crystal, space group, case, theory, remark, result
YTi₂Co₂, #139, -, PBEsol, -, ΔH_f -0.32 eV per atom
BaPdF₄, #140, valence-band holes, HSE06 + SOC, "The holes are so heavy that they may hop rather than move in bands, which the calculation assumes", largest ratio of power factor to scattering time at 300 K 6.4 ×10¹⁰ W/(m K² s); largest ratio of power factor to scattering time at 600 K 4.1 ×10¹⁰ W/(m K² s); largest ratio of power factor to scattering time at 900 K 2.9 ×10¹⁰ W/(m K² s)
Sr₄PBr₅, #12, -, PBEsol, -, bulk modulus B_0 18 GPa
Nd₂Mn₃FeSi₄, #115, -, r²SCAN, 4f moments left out, net spin moment 0.29 μB/atom